{"compound": "Mo3C2H", "space_group": "P6_3/mmc, no. 194", "method": "r²SCAN, harmonic", "band-edge frequency ratio f_upper/f_lower of the first phononic bandgap calculated with r2SCAN (1 if no gap exists)": 1.44, "DFT-r2SCAN zero point energy [meV atom⁻¹]": 87.9, "r2SCAN vibrational entropy at 298 K [J/(mol K)]": 85.8}
{"compound": "Ag1 Mg5 Pd4", "space_group": "P4/mmm, no. 123", "method": "r2SCAN", "energy above the ground-state hull [meV atom⁻¹]": 0.0, "cohesive energy per atom [eV atom⁻¹]": 3.40, "electronic density of states at the Fermi level N(EF) [per eV per atom]": 0.34, "bare Sommerfeld coefficient [mJ/(mol K²)]": 8.1, "density [g/cc]": 6.73}
{"compound": "TiRu3", "space_group": "Pm-3m", "method": "PET-OMAD-S (machine-learned potential)", "lowest Γ-point phonon frequency excluding acoustic modes (imaginary reported as negative) [1/cm]": 138.2, "mean coefficient of linear thermal expansion at T = 300 K [×10⁻⁶ K⁻¹]": 9.154, "Grüneisen parameter at 300 K": 2.483, "heat capacity Cp at 300 K [J/(mol K)]": 96.40, "entropy at 298.15 K [J/(mol K)]": 133.56}
{"compound": "B2 ScAg", "space_group": "Pm-3m", "method": "PET-OMAD-S (machine-learned potential)", "mean coefficient of linear thermal expansion at T = 300 K [×10⁻⁶ K⁻¹]": 15.49, "Grüneisen parameter at 300 K": 1.925, "heat capacity Cp at 300 K [J/(mol K)]": 49.32, "entropy at 298.15 K [J/(mol K)]": 80.12}
{"compound": "HfTi5Rh6", "space_group": "Immm", "method": "r2SCAN", "energy above the ground-state hull [meV atom⁻¹]": 22, "cohesive energy per atom [eV atom⁻¹]": 6.02, "electronic density of states at the Fermi level N(EF) [per eV per atom]": 0.78, "bare Sommerfeld coefficient [mJ/(mol K²)]": 22.1, "density [g/cc]": 9.48, "ΔEf with SOC [eV atom⁻¹]": -0.818}
{"compound": "Ba3In4Ge4", "space_group": "Immm", "method": "r2SCAN", "energy above the ground-state hull [meV atom⁻¹]": 119, "cohesive energy per atom [eV atom⁻¹]": 3.30, "electronic density of states at the Fermi level N(EF) [per eV per atom]": 0.28, "bare Sommerfeld coefficient [mJ/(mol K²)]": 7.3, "density [g/cc]": 6.09}
{"compound": "Cr2 P1 Pt8", "space_group": "P4/mmm, no. 123", "method": "r2SCAN", "energy above the ground-state hull [meV atom⁻¹]": 0.0, "cohesive energy per atom [eV atom⁻¹]": 5.47, "electronic density of states at the Fermi level N(EF) [per eV per atom]": 0.90, "bare Sommerfeld coefficient [mJ/(mol K²)]": 23.4, "density [g/cc]": 17.1, "ΔEf with SOC [eV atom⁻¹]": -0.369}
{"compound": "Fe1 Ni2", "space_group": "C2/m, no. 12", "method": "r2SCAN", "energy above the ground-state hull [meV atom⁻¹]": 62, "cohesive energy per atom [eV atom⁻¹]": 4.72, "electronic density of states at the Fermi level N(EF) [per eV per atom]": 0.82, "bare Sommerfeld coefficient [mJ/(mol K²)]": 5.76, "density [g/cc]": 8.72, "observed": "Fe1 Ni2 (awaruite, Pm-3m): density 8.1 g/cm³ (natural mineral, specific gravity, minor Co, S and SiO2)"}
{"compound": "Hf2CrSi2", "space_group": "P4/mbm", "method": "r2SCAN", "energy above the ground-state hull [meV atom⁻¹]": 64, "cohesive energy per atom [eV atom⁻¹]": 5.75, "electronic density of states at the Fermi level N(EF) [per eV per atom]": 0.60, "bare Sommerfeld coefficient [mJ/(mol K²)]": 7.05, "density [g/cc]": 9.39, "ΔEf with SOC [eV atom⁻¹]": -0.641}
{"compound": "Cd1 In2 O6 Sn1", "space_group": "R-3, no. 148", "method": "PBEsol", "lowest Γ-point phonon frequency excluding acoustic modes (imaginary reported as negative) [1/cm]": 85.32, "mean coefficient of linear thermal expansion at T = 300 K [×10⁻⁶ K⁻¹]": 4.833, "Grüneisen parameter at 300 K": 0.759, "heat capacity Cp at 300 K [J/(mol K)]": 202.6, "entropy at 298.15 K [J/(mol K)]": 223.2}
{"compound": "ordered W0.25Mo0.75C", "space_group": "Pmn2_1, no. 31", "method": "PBEsol+DMFT", "electronic specific heat coefficient [mJ/(mol K²)]": 0.942}
{"compound": "N1 Ti9", "space_group": "R-3m, no. 166", "system": "double counting: fixed, bands: pbesol, kelvin: 600", "method": "PBEsol+DMFT at 600 K with a fixed double counting", "spectral weight on magnetic ions normalised to the total at the poorer edge of the DMFT energy gap, assigned 0 if there is no gap or a broad band sets it [%]": 0.00, "electronic heat capacity coefficient by DMFT [mJ/(mol K²)]": 33}
{"compound": "a-Ga12Ge46Sb11Se31", "method": "r²SCAN+rVV10", "remark": "a learned potential made the glass", "vibrational entropy at 300 K [k_B per atom]": 4.61, "E_ZPE [meV atom⁻¹]": 27.8}
{"compound": "Au4 S3 Sr1", "space_group": "R-3c, no. 167", "method": "PET-MAD, harmonic, on a structure that the potential relaxed and DFT didn't", "edge ratio ν_high/ν_low of the lowest-lying vibrational band gap predicted by an ML potential (1 for a gapless spectrum)": 1.57, "zero-point energy from a machine-learned potential [meV atom⁻¹]": 28.9, "vibrational entropy at 298 K by a learned potential [J/(mol K)]": 327.2}
{"compound": "Si1 Y3 Zn3", "space_group": "Imm2, no. 44", "method": "r2SCAN", "energy above the ground-state hull [meV atom⁻¹]": 64, "cohesive energy per atom [eV atom⁻¹]": 3.58, "electronic density of states at the Fermi level N(EF) [per eV per atom]": 0.70, "bare Sommerfeld coefficient [mJ/(mol K²)]": 11.48, "density [g/cc]": 5.30}
{"compound": "Sr2V3O9", "space_group": "Cc", "method": "r²SCAN+U", "phonon entropy Sph(50 K) [J/(mol K)]": 25, "phonon entropy Sph(100 K) [J/(mol K)]": 85, "phonon entropy Sph(200 K) [J/(mol K)]": 203, "phonon entropy Sph(298 K) [J/(mol K)]": 298, "phonon entropy Sph(600 K) [J/(mol K)]": 503, "phonon entropy Sph(1000 K) [J/(mol K)]": 671}
{"compound": "Cu1 Hf2 Ir1", "space_group": "P4/mmm, no. 123", "method": "r2SCAN", "energy above the ground-state hull [meV atom⁻¹]": 62, "cohesive energy per atom [eV atom⁻¹]": 6.54, "electronic density of states at the Fermi level N(EF) [per eV per atom]": 0.70, "bare Sommerfeld coefficient [mJ/(mol K²)]": 6.56, "density [g/cc]": 14.89, "ΔEf with SOC [eV atom⁻¹]": -0.609}
{"compound": "GdCr2Ge2", "space_group": "I4/mmm", "system": "on the lattice of NpCr2Ge2", "method": "PBEsol+DMFT", "electronic specific heat coefficient [mJ/(mol K²)]": 76.45}
{"compound": "NiPt", "space_group": "I41/amd", "system": "double counting: fixed, bands: pbesol, kelvin: 600", "method": "PBEsol+DMFT at 600 K with a fixed double counting, paramagnetic", "DMFT gap in the paramagnetic phase [eV]": 0.0, "m*/m_band (DMFT)": 1.51, "Sommerfeld coefficient γ per formula unit from DMFT [mJ/(mol K²)]": 16.3, "largest long-lived local moment of the paramagnet along a single axis from dynamical mean-field theory [μ_B]": 0.30, "largest instantaneous local magnetic moment along one axis from DMFT [μ_B]": 1.06, "observed": "Pt0.5Ni0.5 (alloy, disordered fcc, Fm-3m): band gap 0 eV (a metal, no gap), Sommerfeld coefficient 12.81 mJ/(mol K²) (polycrystal, disordered, low-temperature specific heat)"}
{"compound": "I2 O1 V1", "space_group": "Immm, no. 71", "method": "r²SCAN+U+rVV10", "energy above the ground-state hull [meV atom⁻¹]": 90, "electronic density of states at the Fermi level N(EF) [per eV per atom]": 0.09, "bare Sommerfeld coefficient [mJ/(mol K²)]": 0.84, "density [g/cc]": 5.27, "ΔEf with SOC [eV atom⁻¹]": -1.152}
{"compound": "C2 Hf1 Nb1", "space_group": "P4/mmm, no. 123", "method": "r2SCAN", "energy above the ground-state hull [meV atom⁻¹]": 16, "cohesive energy per atom [eV atom⁻¹]": 7.87, "electronic density of states at the Fermi level N(EF) [per eV per atom]": 0.29, "bare Sommerfeld coefficient [mJ/(mol K²)]": 2.72, "density [g/cc]": 10.38, "ΔEf with SOC [eV atom⁻¹]": -0.864}
{"compound": "Rh5Pt", "space_group": "Cmmm", "method": "PBEsol+DMFT", "electronic specific heat coefficient [mJ/(mol K²)]": 24.270}
{"compound": "CsCl-type RhZn", "method": "r2SCAN", "energy above the ground-state hull [meV atom⁻¹]": 0.0, "cohesive energy per atom [eV atom⁻¹]": 3.89, "electronic density of states at the Fermi level N(EF) [per eV per atom]": 0.47, "bare Sommerfeld coefficient [mJ/(mol K²)]": 2.20, "density [g/cc]": 10.5}
{"compound": "VRuIr2", "space_group": "P4/mmm", "method": "r2SCAN", "energy above the ground-state hull [meV atom⁻¹]": 2, "cohesive energy per atom [eV atom⁻¹]": 6.74, "electronic density of states at the Fermi level N(EF) [per eV per atom]": 0.66, "bare Sommerfeld coefficient [mJ/(mol K²)]": 6.28, "density [g/cc]": 16.28, "ΔEf with SOC [eV atom⁻¹]": -0.435}